Ba₂ScMg₂Bi₄ [C2/m] | r²SCAN+rVV10 | average QTAIM charge of Ba: 1.27 e | average QTAIM charge of Sc: 1.55 e | average QTAIM charge of Mg: 1.50 e | average QTAIM charge of Bi: -1.77 e
V₃CrIr₆ [P2₁/m] | r2SCAN | average QTAIM charge of V: 1.26 e | average QTAIM charge of Cr: 0.93 e | average QTAIM charge of Ir: -0.78 e
NiRuP [P4/nmm] | r2SCAN | average QTAIM charge of Ni: 0.18 e | average QTAIM charge of Ru: 0.03 e | average QTAIM charge of P: -0.21 e
Sr₃Ni₆As₄P₂ [Immm] | r2SCAN | average QTAIM charge of Sr: 1.40 e | average QTAIM charge of Ni: 0.00 e | average QTAIM charge of As: -0.74 e | average QTAIM charge of P: -0.62 e
RbK₂H₃ [P3̄m1] | r2SCAN | average QTAIM charge of Rb: 0.77 e | average QTAIM charge of K: 0.79 e | average QTAIM charge of H: -0.78 e
C4H16B10 [C2/c] | r²SCAN+rVV10 | average QTAIM charge of C: -1.05 e | average QTAIM charge of H: -0.27 e | average QTAIM charge of B: 0.85 e
Cs2(O2)F6 [P1] | r2SCAN | average QTAIM charge of Cs: 0.94 e | average QTAIM charge of O: 0.27 e | average QTAIM charge of F: -0.40 e
Zr₃Ni₄Sb₄ [I4̄2m] | r2SCAN | average QTAIM charge of Zr: 1.57 e | average QTAIM charge of Ni: -0.71 e | average QTAIM charge of Sb: -0.47 e